Calculated properties

compound & space group & method & result & experiment \\
\hline
Hg1 Po1 Sn1 & P4/nmm & HSE06 & bandgap calculated with spin–orbit coupling (SOC) 0.00 eV & - \\
HfAs2 & P4/nmm & r2SCAN & bandgap calculated with spin–orbit coupling (SOC) 0.00 eV & - \\
Hf2 Nb1 Zn6 & P6/mmm & r2SCAN & bandgap calculated with spin–orbit coupling (SOC) 0.00 eV & - \\
S1 Sb1 Y3 & Cmcm & r2SCAN+rVV10 & bandgap calculated with spin–orbit coupling (SOC) 0.00 eV & - \\
As1 Ta1 & I4$_1$md & r2SCAN & bandgap calculated with spin–orbit coupling (SOC) 0.00 eV & - \\
Ga1 P1 & F$\bar{4}$3m & dielectric-dependent hybrid r2SCAN & calculated band gap E$_g$ with spin–orbit coupling (SOC) 2.33 eV & band gap 2.25 eV (zincblende, indirect) \\
Ag3 S4 Te1 & Pmn2$_1$ & HSE06 & bandgap calculated with spin–orbit coupling (SOC) 0.00 eV & - \\
CrSb2 & C2/c & r2SCAN & bandgap calculated with spin–orbit coupling (SOC) 0.00 eV & CrSb2 (marcasite/loellingite type, Pnnm): band gap 0.16 eV (300 to 550 K, thermal gap, from slope Eg/2kT, resistivity vs temperature) \\
Ag2 Ge1 In1 Se4 & Pmn2$_1$ & HSE06 & bandgap calculated with spin–orbit coupling (SOC) 0.00 eV & - \\
In3 La3 Pd2 Pt1 & P$\bar{6}$2m & r2SCAN & bandgap calculated with spin–orbit coupling (SOC) 0.00 eV & - \\
Au1 Ba2 Pt4 Sn3 & P$\bar{4}$m2 & r2SCAN & bandgap calculated with spin–orbit coupling (SOC) 0.00 eV & - \\
As2 Ca12 Mg6 S9 Sb4 & C2/m & HSE06 & bandgap calculated with spin–orbit coupling (SOC) 1.51 eV & - \\